formula; symmetry; method; result
USbS; P4/nmm, tetragonal; r2SCAN; "U magnetic moment 2.54 μB; Sb magnetic moment -0.04 μB; S magnetic moment -0.04 μB"
Sc6FeSb2; P-62m, hexagonal; r2SCAN; Fe magnetic moment 2.38 μB